Calculated properties

| Compound | Space group | System | experiment | Functional | Result |
|---|---|---|---|---|---|
| CrB-type tantalum monoboride | - | - | - | DFT (r2SCAN) | spectral width of the hyperbolic region 0.00 eV; C* value in CIELAB colour space 8; CIE L* 78; a* (CIE 1976 L*a*b*) -1; b* 8; minimum plasma frequency over polarization directions 4.42 eV |
| TlSeH | P21/m | - | - | DFT (r2SCAN) | heat of formation -0.25 eV per atom |
| RhCuAg2 | P4/mmm | - | - | DFT (PBEsol) | volume per atom 14.5 Å^3/atom |
| P-copper tungsten sulfide | - | - | - | hybrid DFT (HSE06) | calculated direct gap Eg^dir 2.67 eV |
| PdMg4Ca | No. 63 | - | - | DFT (r2SCAN) | decomposition energy ΔEd (compound minus competing phases) 32 meV atom⁻¹; total density of states (TDOS) at EF 0.50 per eV per atom |
| CdLuGe | No. 194 | fixed LuAuGe cell | - | DFT (r2SCAN) | calculated energy gap 0.00 eV |
| diamond (carbon) | - | - | a = 3.56 Å (diamond, 298 K), density 3.52 g/cm³ (diamond, natural) | DFT (PBEsol) | unit-cell edge length a 3.557 angstrom; crystallographic density Dx 3.546 g cm⁻³; nearest-neighbor distance averaged over all atoms 1.540 angstrom; mean interatomic distance between carbon and its 4 nearest neighbouring atoms 1.540 angstrom |
| ZrCl3 | R-3c | - | ZrCl3 (phase not stated): density 3.05 g/cm³ | optB86b-vdW | crystallographic density Dx 3.00 g cm⁻³; decomposition energy ΔEd (compound minus competing phases) 23 meV atom⁻¹; total density of states (TDOS) at EF 0.32 per eV per atom |